In30O32TcTl (P4mm); r2SCAN; volume of the unit cell (Z = 1): 1172 Å³
NaZnSb (P4/nmm); r2SCAN; volume of the unit cell: 145.5 Å³; number of atoms in the cell: 6
Zr8Co2NiPd (P422); LDA; conventional cell volume: 211.4 Å³; number of atoms in the cell: 12
GaNiV (P6_3/mmc); r2SCAN; unit cell volume: 74.99 Å³; number of formula units Z: 2; volume per atom: 12.50 Å³
Hg2Zn3S5 (R3m); LDA; unit cell volume (hexagonal axes): 636.7 Å³; number of formula units Z: 3; volume per atom: 21.22 Å³
NiRu3Sb12 (R-3); r²SCAN+rVV10; unit-cell volume (hexagonal axes, Z = 3): 1183 Å³
Cu3Ga4PdY3 (Imm2); PBEsol; volume of the unit cell (Z = 2): 390.4 Å³
CsSnClI2 (Pmmm); PBE; cell volume V (5 atoms): 219.5 Å³; volume per atom: 43.91 Å³
CrMo3W2 (Amm2); r2SCAN; unit cell volume: 181.0 Å³; number of formula units Z: 2
NaO6RhSi2 (C2/c); r2SCAN; cell volume (40 atoms): 429.2 Å³
β-quartz silicon(IV) oxide; r2SCAN; unit-cell volume (Z = 3): 123.0 Å³
B6Ba3O16Si2 (P-1); r2SCAN; cell volume: 310.2 Å³; number of formula units Z: 1
epsilon-Cu3Sn (Pmmn); MACE-MPA-0 (machine-learned potential); cell volume V (8 atoms): 115.4 Å³
C4Hf2NbTi (Pmm2); LDA; volume of the conventional unit cell (8 atoms): 89.24 Å³
Mg4O5Sn (C2); r²SCAN+rVV10; volume of the unit cell (60 atoms): 673.2 Å³; volume per atom: 11.22 Å³
IrO6Sr3Yb (R-3c); r2SCAN; conventional cell volume (hexagonal axes): 934.6 Å³; number of atoms in the cell: 66
La11Nb4O28Tl (P1); HSE06; volume of the unit cell: 656.9 Å³; number of formula units Z: 1
PTaZr (Pnma); r2SCAN; unit cell volume (12 atoms): 203.4 Å³
tetragonal RbCrF3 perovskite (I4/mcm); r²SCAN+U+rVV10; unit-cell volume: 300.0 Å³; number of atoms in the cell: 20
SeTeZn2 (Cm); r2SCAN; unit cell volume: 479.5 Å³; number of formula units Z: 4
MoO12W3 (P4/mmm); PBEsol; unit cell volume: 220.1 Å³; number of atoms in the cell: 16
Cu4LaSi4Y (Cmmm); HSE06; unit cell volume: 329.3 Å³; number of formula units Z: 2
Cd4MnPd5 (P4/mmm); PBEsol (remark: not the ground state); cell volume (10 atoms): 160.5 Å³
HfN3Ti2 (Immm); r2SCAN; volume of the unit cell (12 atoms): 123.6 Å³